| compound | space group | case | theory | remark | result |
|---|---|---|---|---|---|
| lanthanum chromate(V) | P2_1/c, no. 14 | - | r2SCAN+U | - | rms displacement u_rms of O along [100] at T = 298 K 0.098 angstrom; root mean square displacement (RMSD) of O along the crystallographic b axis at 298 K 0.107 angstrom; rms thermal displacement of O atoms parallel to c at 298 K 0.102 angstrom |
| PdCu4Zn5 | - | slab cut parallel to the (110) plane, ~8 Å thick, outermost Zn replaced by Mg | PBEsol | - | average nearest-neighbor distance 2.523 angstrom; vertical height h between the lowest and highest atoms 7.492 angstrom; distance from a substituent to the closest unsubstituted atom of the slab 2.657 angstrom |
| HfRh | Pm-3m | - | r2SCAN | - | absorption cross section per unit volume of a small sphere in water from 400 to 700 nm 22 μm²/μm³; absorption cross section per unit volume of a small sphere in water from 700 to 1350 nm 5.7 μm²/μm³ |
| ordered K1.5Na0.5PtO3 | C2/m, no. 12 | - | r2SCAN shifted to the HSE06 gap | - | refractive index n for 589 nm light polarised normal to (001) 2.07; n (E ∥ b, λ = 589 nm) 2.36; refractive index for 589 nm light polarised parallel to the a-axis 2.36 |
| TiNbSn4 | I4/mcm, no. 140 | - | r2SCAN | - | avg. Bader charge (Ti) 1.14 e; avg. Bader charge (Nb) 0.46 e; avg. Bader charge (Sn) -0.40 e |
| K2PbNpO6 | Fm-3m, no. 225 | - | r2SCAN | - | magnetization M 0.0 μ_B/atom |
| Pd3Pt5 | Amm2, no. 38 | - | r2SCAN-L | - | DOS near EF (about ±0.4 eV) 1.746 states/eV per atom |
| anticotunnite lithium oxide | - | Zn_Li, Wyckoff position 4c at (0.14, 0.25, 0.58) | HSE06 | - | transition level ε(+/-) measured from the VBM 5.08 eV; transition level ε(+/-) measured down from the CBM 2.41 eV; transition level ε(-/2-) measured from the VBM 5.71 eV; transition level ε(-/2-) measured down from the CBM 1.78 eV; transition level ε(2-/3-) measured from the VBM 6.11 eV; transition level ε(2-/3-) measured down from the CBM 1.38 eV |
| zinc dicyanamide(001) slab | Pnma, no. 62 | terminated by N (out of C2N) over 2 C (out of C2N) and N | r2SCAN+rVV10 | - | surface energy γ 0.1 J m-2 |
| LaBiOS2 | P4/nmm, no. 129 | V_O, under the most favorable growth conditions for the defect | r2SCAN+rVV10 with HSE06 band edges | further charges may be stable; The perfect crystal gains by a distortion that a defect or a carrier set off in another calculation, so it is probably unstable at 0 K, and these numbers are for the undistorted form | formation energy E_f of the defect with charge +2 for a Fermi level at the top of the valence band -2.12 eV; formation energy E_f of the defect with charge +1 for a Fermi level at the top of the valence band -0.89 eV; formation energy E_f of the defect with charge 0 for a Fermi level at the top of the valence band 0.35 eV |
| Li2B3O4F3 | P2_12_12_1, no. 19 | - | r2SCAN | signs depend on the cell's orientation | second-order non-linear optical coefficient d14 0.10 pm/V |
| TlLaSnBr6 | P-31c, no. 163 | - | r2SCAN+rVV10 | - | occupation n_5s per Sn atom 2.0; band center ε_5s − E_VBM of occupied Sn states -4.92 eV; occupation n_5p per Sn atom 1.4; occupation n_4p per Br atom 5.4; band center ε_4p − E_VBM of occupied Br states -2.31 eV |
| HfCo4Zn2Ge | P4/mmm, no. 123 | - | PBEsol+SOC | - | DOS near EF (about ±0.2 eV) 0.416 states/eV per atom |
| BeSiSb2 | Aem2 | - | TM | - | cell volume per atom 24 A^3/atom |
| apatite-type Ba2La3Si3O12F | - | calculated at 300 K | r2SCAN | - | 50% thermal conductivity accumulation frequency 44 1/cm; 90% thermal conductivity accumulation frequency 121 1/cm |
| Cmce KO(110) on Fd-3m Si(110) | - | - | r2SCAN+rVV10 with HSE06 band edges | - | ΔEv (KO relative to Si) -2.10 eV; ΔEc (KO relative to Si) 1.02 eV |
| SrCa3Ti4O12 | Pm | - | r2SCAN | - | K/G 1.80; speed of sound (longitudinal) 8.06 km/s; transverse speed of sound 4.56 km/s; average sound speed v_avg 5.07 km/s; T_Debye 671 K; lower limit of lattice thermal conductivity 1.9 W/mK |
| Y4Ga2O9 | P2_1/c, no. 14 | Ga_Y, on the 4e position, fractional coordinates 0.27, 0.1, 0.8 | r2SCAN with HSE06 band edges | further charges may be stable | zero-phonon line for electron capture in charge state +1 4.23 eV; Franck–Condon relaxation energy on electron trapping by the +1 charge state 1.40 eV; average phonon energy for electron capture in charge state +1 47 meV; Huang–Rhys factor (lower bound) for electron capture in the +1 charge state 30.0; classical activation energy for non-radiative electron capture by a centre of charge +1 1.43 eV; emission peak energy for radiative electron capture in charge state +1 2.83 eV |
| lanthanum oxyorthosilicate(100) slab | P2_1/c, no. 14 | terminated by O over La | r2SCAN | - | surface energy γ 0.9 J m-2 |
| Sb4Se2S3 | C2/c, no. 15 | - | HSEsol | - | calculated energy gap 1.0 eV |
| Y2NiPt4Ga3 | P-4m2, no. 115 | - | r2SCAN | - | total DOS at the Fermi energy calculated with SOC 0.48 per eV per atom |
| Ba2ThIrO6 | Fm-3m, no. 225 | - | r2SCAN | - | interband part of Im ε(ω) at a photon energy of 3 eV 1.0; interband part of Im ε(ω) at a photon energy of 5 eV 1.8 |
| Ba3Ag2Zn2P4 | P-3m1, no. 164 | hole carriers | r2SCAN+SOC | The undoped crystal's own electrons and holes change the coefficient by 10 μV/K or more up to 10²⁰ per cm³ at 300 K, up to 10²⁰ at 600 K and up to 10²⁰ at 900 K, and the second set's often at heavier doping and lower temperature too. Those values hang on the overlap, and on giving electrons and holes the same relaxation time. r2SCAN can close a real gap | maximum power factor per unit relaxation time (PF/τ) at 900 K 18 ×10¹⁰ W/(m K² s) |
| TaMo5 | Cmmm, no. 65 | - | r2SCAN | - | reflectivity (450 nm) 60 %; reflectivity (550 nm) 58 %; reflectivity (633 nm) 60 %; reflectivity (650 nm) 61 % |